First-principles data

amorphous Ge30In18Te52 by r2SCAN+rVV10 (remark: a learned potential made the glass; this method failed its lab check; its conductivities tend to be low) => Allen–Feldman thermal conductivity κAF at T = 600 K 0.159 W/m-K
non-crystalline TiO2–Ga2O3 (68.4 mol% TiO2, 31.6 mol% Ga2O3) by r2SCAN+rVV10 (remark: a learned potential made the glass; this method failed its lab check; its conductivities tend to be low) => Allen–Feldman thermal conductivity κAF at T = 100 K 0.492 W/m-K, Allen–Feldman thermal conductivity κAF at T = 150 K 0.698 W/m-K, Allen–Feldman thermal conductivity κAF at T = 200 K 0.845 W/m-K, Allen–Feldman thermal conductivity κAF at T = 250 K 0.950 W/m-K, Allen–Feldman thermal conductivity κAF at T = 400 K 1.12 W/m-K, Allen–Feldman thermal conductivity κAF at T = 500 K 1.18 W/m-K